[mBEEF] Er2SbSe (R-3m) (remark: another spin order may be lower): total magnetic moment per formula unit = 5.0 μB
[hybrid DFT (HSE06)] H4NiNBr3 (P63) (remark: another spin order may be lower): total magnetic moment = 2.00 μB per formula unit
[r2SCAN+rVV10] spinel Lu2CdSe4: magnetic moment = 0.00 μB/formula unit
[r2SCAN+D4] GaSiTe (P-3m1): magnetic moment per formula unit = 0.00 μB
[DFT (r2SCAN)] MnFeCo3Si (P3m1): total magnetic moment = 10.00 μB per formula unit
[WC] CuAu-type NiPt: magnetic moment = 0.95 μB/formula unit
[hybrid DFT (HSE06)] Be2GeO4 (P21/c): total magnetic moment per formula unit = 0.00 μB
[r2SCAN+U] Ag2NiTeO6 (Imma): magnetic moment = 0.00 μB per formula unit
[r2SCAN+rVV10] SnAs2Te3I2 (R-3m): magnetic moment = 0.00 μB/formula unit
[DFT (r2SCAN)] VAs (I41md): total spin moment = 0.00 μB per formula unit
[DFT (r2SCAN)] RaFeIO6 (P312): net moment = 0.00 μB/formula unit
[DFT (r2SCAN)] Sm2NiSiI (P-6m2) (remark: 4f moments left out; the magnetic order is undecided): net moment = 0.87 μB/formula unit
[DFT (PBEsol)] weberite-type Gd3NbO7 (C2221) (remark: other calculations of this phase find no net moment): magnetic moment = 21.00 μB per formula unit
[DFT (r2SCAN)] Li2SrSn2Te4 (R-3m): net magnetic moment = 0.00 μB/formula unit
[PBEsol+SOC] SnMo3Se8 (R-3) (remark: another spin order may be lower): magnetic moment = 3.33 μB per formula unit
[r2SCAN+rVV10] Pb2OF2 (Pnma): magnetic moment = 0.00 μB per formula unit